Simulation summary

| Formula | Symmetry | Theory | Result |
|---|---|---|---|
| Sc₅PdIn₄ | P4/mmm, No. 123 | r2SCAN | magnetic polarization J 0.017 T; spin polarization P at the Fermi energy 3 % |
| Cs₂RbUCl₆ | Pmmn, No. 59 | r²SCAN+U | magnetic polarization J 0.085 T |
| TaCrPt6 | P4/mmm | r2SCAN | magnetic polarization J 0.35 T; spin polarization P at the Fermi energy 47 % |
| CsMgPuF₆ | Imma, No. 74 | r²SCAN+U | magnetic polarization J 0.38 T |